Q: What does r²SCAN give for tetragonal Sc3VO [P4/mmm]?
A: The E_form is -1.22 eV/atom.

Q: What does r²SCAN give for trigonal La3Tl2Ga [P-3m1]?
A: The E_form is -0.55 eV/atom.